DFT results

compound; space group; functional; result
BaHfB₂O₆; R3̄c; DFT (r2SCAN); "conduction-band Fröhlich electron–phonon coupling constant 4.61; e⁻ polaron binding energy 263 meV; hole polaron coupling constant (Froehlich alpha) 7.69; averaged LO-phonon energy ELO 55 meV"
GePO₃F; P2₁/c; r2SCAN+rVV10 and r2SCAN; "conduction-band Fröhlich electron–phonon coupling constant 2.76; e⁻ polaron binding energy 172 meV; electron polaron effective mass 1.4 m_0; hole polaron coupling constant (Froehlich alpha) 4.81; hole polaron binding energy 310 meV; averaged LO-phonon energy ELO 60 meV"
MgAl2Te2Se2; P1; r2SCAN+rVV10 and r2SCAN; "conduction-band Fröhlich electron–phonon coupling constant 0.621; e⁻ polaron binding energy 24 meV; electron polaron effective mass 0.42 m_0; averaged LO-phonon energy ELO 38 meV"
α-Ga₂O₃; R3̄c; DFT (r2SCAN); "conduction-band Fröhlich electron–phonon coupling constant 1.18; e⁻ polaron binding energy 96 meV; electron polaron effective mass 0.32 m_0; hole polaron coupling constant (Froehlich alpha) 3.42; hole polaron binding energy 287 meV; averaged LO-phonon energy ELO 80 meV"
HfSrGeO₅; C2/c; DFT (r2SCAN); "conduction-band Fröhlich electron–phonon coupling constant 2.41; e⁻ polaron binding energy 145 meV; electron polaron effective mass 0.72 m_0; hole polaron coupling constant (Froehlich alpha) 4.76; hole polaron binding energy 305 meV; averaged LO-phonon energy ELO 58 meV"
GaS; R3̄m; r2SCAN+rVV10 and r2SCAN; "conduction-band Fröhlich electron–phonon coupling constant 0.645; e⁻ polaron binding energy 28 meV; electron polaron effective mass 0.60 m_0; hole polaron coupling constant (Froehlich alpha) 0.766; hole polaron binding energy 34 meV; effective mass of the hole polaron 0.61 m_0"
Al₄CaO₇; Pmn2₁; DFT (r2SCAN); "conduction-band Fröhlich electron–phonon coupling constant 3.17; e⁻ polaron binding energy 171 meV; electron polaron effective mass 0.90 m_0; hole polaron coupling constant (Froehlich alpha) 9.99; averaged LO-phonon energy ELO 52 meV"
WIn₆O₁₂; R3̄; DFT (r2SCAN); "conduction-band Fröhlich electron–phonon coupling constant 1.45; e⁻ polaron binding energy 88 meV; electron polaron effective mass 0.36 m_0; hole polaron coupling constant (Froehlich alpha) 8.69; averaged LO-phonon energy ELO 60 meV"